DFT results

We ran r²SCAN, with independent particles on MnCo<sub>2</sub>Al<sub>4</sub> (space group R-3m) and found that its 193 nm k value of the film is 2.51 and its optical constant n of the film at a wavelength of 193 nm is 1.67.